Calculated properties

Task: estimate the r2SCAN+rVV10 result for triclinic C$_{14}$H$_{8}$N$_{4}$S$_{6}$ [P$\bar{1}$, triclinic].
Answer: energy above hull 364 meV/atom, cohesive energy 4.91 eV/atom and density 1.69 g/cm³

Task: estimate the r2SCAN result for triclinic cesium manganese titanium sulfide CsMnTiS$_{3}$ [P$\bar{1}$, triclinic].
Answer: energy above hull 61 meV/atom, cohesive energy 4.35 eV/atom and density 3.81 g/cm³

Q: What does r2SCAN give for rhombohedral Sr$_{3}$N$_{2}$ (tristrontium dinitride) [R$\bar{3}$c, rhombohedral]?
A: The energy above hull is 37 meV/atom, the cohesive energy is 3.64 eV/atom and the density is 4.29 g/cm³.

Task: estimate the r2SCAN result for monoclinic francium thallium fluoride FrTl$_{4}$F$_{5}$ [C2/m, monoclinic].
Answer: energy above hull 53 meV/atom, density 8.13 g/cm³ and formation energy with spin-orbit coupling -1.936 eV/atom

Q: What does r2SCAN+rVV10 give for Hg(SeH)Br [Cm]?
A: The energy above hull is 72 meV/atom, the cohesive energy is 2.06 eV/atom, the density is 6.01 g/cm³ and the formation energy with spin-orbit coupling is -0.244 eV/atom.

Task: estimate the r2SCAN+rVV10 result for monoclinic rubidium lanthanum neptunium sulfide Rb$_{3}$La$_{2}$NpS$_{6}$ [C2/m, monoclinic].
Answer: energy above hull 0.0 meV/atom, cohesive energy 4.96 eV/atom, density 4.47 g/cm³ and formation energy with spin-orbit coupling -2.086 eV/atom

Q: What does r2SCAN give for orthorhombic lithium lanthanum thorium nitride LiLaTh$_{2}$N$_{4}$ [Cmcm, orthorhombic]?
A: The energy above hull is 3 meV/atom, the cohesive energy is 6.13 eV/atom, the density is 8.59 g/cm³ and the formation energy with spin-orbit coupling is -1.567 eV/atom.

Task: estimate the r2SCAN result for Ca2Mg(BO3)2 [C2/m].
Answer: energy above hull 7 meV/atom, cohesive energy 6.26 eV/atom and density 3.24 g/cm³

Task: estimate the r2SCAN+rVV10 result for triclinic C$_{14}$H$_{20}$CuN$_{4}$O$_{12}$Zn [P$\bar{1}$, triclinic].
Answer: energy above hull 200 meV/atom, cohesive energy 4.67 eV/atom and density 2.02 g/cm³

Task: estimate the r2SCAN result for monoclinic CdSbO$_{2}$I [P2$_{1}$/m, monoclinic].
Answer: energy above hull 15 meV/atom, cohesive energy 3.28 eV/atom, density 6.20 g/cm³ and formation energy with spin-orbit coupling -1.159 eV/atom

Task: estimate the r2SCAN result for monoclinic EuHfO$_{3}$Cl [C2/m, monoclinic].
Answer: energy above hull 30 meV/atom, cohesive energy 6.38 eV/atom, density 6.81 g/cm³ and formation energy with spin-orbit coupling -3.328 eV/atom

Q: What does r2SCAN+rVV10 give for C11H5N3O4 [P-1]?
A: The energy above hull is 509 meV/atom, the cohesive energy is 5.33 eV/atom and the density is 1.63 g/cm³.

Task: estimate the r2SCAN+rVV10 result for rhombohedral thallium lanthanum chloride TlLa$_{7}$Cl$_{12}$ [R$\bar{3}$, rhombohedral].
Answer: energy above hull 90 meV/atom, cohesive energy 4.67 eV/atom, density 4.30 g/cm³ and formation energy with spin-orbit coupling -2.295 eV/atom

Task: estimate the r2SCAN result for orthorhombic Cu$_{3}$VTe$_{2}$Se$_{2}$ [Cmm2, orthorhombic].
Answer: energy above hull 2 meV/atom, cohesive energy 3.68 eV/atom, density 5.73 g/cm³ and formation energy with spin-orbit coupling -0.433 eV/atom

Task: estimate the r2SCAN+rVV10 result for rhombohedral cesium protactinium arsenide CsPaAs$_{2}$ [R$\bar{3}$m, rhombohedral].
Answer: energy above hull 0.0 meV/atom, cohesive energy 4.43 eV/atom, density 6.51 g/cm³ and formation energy with spin-orbit coupling -1.007 eV/atom

Task: estimate the r2SCAN result for Na3AuO [Pm-3m].
Answer: energy above hull 37 meV/atom, cohesive energy 2.82 eV/atom, density 5.00 g/cm³ and formation energy with spin-orbit coupling -0.892 eV/atom